Crystal & Symmetry & Functional & Remark & Total magnetic moment [μB/formula unit] \\
\hline
LuMnFe2Be2 & Cmmm & PBE & - & 4.56 \\
C$_8$F$_{18}$Li$_{18}$Mn$_4$Ni$_3$O$_{24}$Zn & #2 & r²SCAN & the magnetic order is undecided & 2.00 \\
Al$_2$SiTe & #33 & r2SCAN+rVV10 & - & 0.00 \\
As$_2$PoSnZn$_2$ & #156 & r2SCAN+rVV10 & - & 0.00 \\
AuSbO & P21/c & r2SCAN+rVV10 & - & 0.00 \\
GeS$_2$ & #137 & r2SCAN+D4 & - & 0.00 \\
Nb4CoPt3 & Pmm2 & r²SCAN & - & 0.6 \\
K$_3$SnTe$_3$ & #12 & r2SCAN+rVV10 & - & 0.00 \\
kagome Fe3Sn2 & R-3m & rVV10 & - & 6.08 \\
Hf$_4$Os$_3$Re & #139 & r²SCAN & - & 0.00 \\
NiPd4 & R-3m & r²SCAN & - & 2.33 \\
Ba$_2$ClH$_3$ & #164 & r2SCAN+rVV10 & - & 0.00 \\